TiMo2Al9 (Fmmm, #69) by HISS -> unit cell volume (Z = 4) 712.8 Å³
BaAg2Bi2 (P21/m, #11) by PET-OMat-S (machine-learned potential) -> unit cell volume (Z = 2) 301.8 Å³
MgMnAu2 (P4/mmm) by r²SCAN -> unit cell volume 68.12 Å³, number of formula units Z 1
V15Cr (Cmmm) by r²SCAN -> unit cell volume 423.7 Å³, number of atoms in the cell 32
KBeScTe3 (Cmcm, #63) by r²SCAN+rVV10 -> unit cell volume 702.5 Å³, number of formula units Z 4, volume per atom 29.27 Å³
SrCaNi3 (P3m1, #156) by r²SCAN -> unit cell volume (5 atoms) 117.9 Å³
Bi2S2Te (I4/mmm, #139) by r²SCAN -> unit cell volume 279.2 Å³, number of formula units Z 2
Tl3CdPu2S6 (C2/m, #12) by r²SCAN+rVV10 -> unit cell volume (24 atoms) 617.0 Å³
TaCrN2 (P3m1, #156) by PET-OMat-S (machine-learned potential) -> unit cell volume (Z = 1) 47.89 Å³, volume per atom 11.97 Å³
Sr2Cu2PAs (P-6m2, #187) by GGA-PBEsol -> unit cell volume 125.2 Å³, number of formula units Z 1
ZrNbO4 (P-1, #2) by r²SCAN -> unit cell volume (Z = 2) 137.3 Å³
Ti3Au2Al4 (I4/mmm, #139) by r²SCAN -> unit cell volume (Z = 2) 291.8 Å³
Y4Pd3Al (Pmm2, #25) by r²SCAN -> unit cell volume (8 atoms) 184.1 Å³
Ca6Zn3Ga5 (Pmm2) by r²SCAN+rVV10 -> unit cell volume 328.0 Å³, number of atoms in the cell 14
CdZnAlSbTe2 (Cm) by r²SCAN -> unit cell volume 370.8 Å³, number of formula units Z 2
Nb3RuMo4 (P4/mmm) by HISS -> unit cell volume (8 atoms) 127.3 Å³, volume per atom 15.91 Å³
CrMnFe2 (P4mm, #99) by r²SCAN -> unit cell volume (4 atoms) 49.80 Å³
Fe2CoB2 (P4/mbm, #127) by r²SCAN -> unit cell volume (10 atoms) 86.40 Å³, volume per atom 8.640 Å³
Zr (Fm-3m) by r²SCAN -> unit cell volume (4 atoms) 93.53 Å³
CeAsS (Pnma, #62) by r²SCAN -> unit cell volume (12 atoms) 276.4 Å³
La2Pd6Ga (C2/m) by GGA-PBEsol -> unit cell volume 332.4 Å³, number of atoms in the cell 18
LaCl3 (Pm-3m, #221) by GGA-PBE -> unit cell volume (4 atoms) 91.08 Å³
V4SnGe3H4 (P-6m2) by GGA-PBEsol -> unit cell volume (12 atoms) 129.6 Å³, volume per atom 10.80 Å³
TaMn3Co4 (I4/mmm) by revTPSS -> unit cell volume 182.4 Å³, number of atoms in the cell 16